| Crystal | Symmetry | Method | Remark | Result |
|---|---|---|---|---|
| AlTi6O3 | P-3m1 | r2SCAN meta-GGA | the magnetic order is undecided | total spin moment 0.00 μB per formula unit |
| RuRh4Ni5 | P3m1, trigonal | r²SCAN-L | another spin order may be lower | magnetic moment per formula unit 4.29 μB |
| CsGdSiO4 | I-4, tetragonal | r2SCAN meta-GGA | the magnetic order is undecided | total magnetic moment 7.0 μB per formula unit |
| FeSnSb | P4/mbm, tetragonal | r2SCAN meta-GGA | - | total magnetic moment 2.48 μB/formula unit |
| CaCrF6 | R-3, rhombohedral | HSE06 hybrid DFT | - | magnetic moment per formula unit 2.0 μB |
| MgGe2B12 | Imma, orthorhombic | r²SCAN+rVV10 | - | total spin moment 0.00 μB per formula unit |
| Cs3UPu2Se6 | C2/m | r²SCAN+rVV10 | - | total magnetic moment per formula unit 13.00 μB |
| La2NiSnO6 | R-3, rhombohedral | r²SCAN+U | - | net magnetic moment 0.00 μB/formula unit |
| K2Ba2W3O12 | P1 | DFT (PBEsol) | - | total spin moment per formula unit 0.00 μB |
| Mn3SnGe2 | P6/mmm, hexagonal | DFT (PBEsol) | other calculations of this phase find no net moment | magnetic moment 5.63 μB/formula unit |
| Li3VO4 | P-43m, cubic | r²SCAN+U | - | magnetic moment 0.00 μB/formula unit |
| Ba3TaP3O | Pnma, orthorhombic | r²SCAN+rVV10 | - | total magnetic moment 0.00 μB per formula unit |
| GaAl3P4 | P63mc | HSE06 hybrid DFT | - | magnetic moment 0.00 μB/formula unit |
| NdTe2Se | Cmcm, orthorhombic | rev-vdW-DF2 | 4f moments left out | net magnetisation per formula unit 0.00 μ_B |
| V4Ni4Si7 | I4/mmm, tetragonal | DFT (PBE) | another spin order may be lower | total spin moment 0.67 μB per formula unit |
| LaTe2S | I41/amd, tetragonal | r²SCAN+rVV10 | - | total magnetic moment 0.00 μB per formula unit |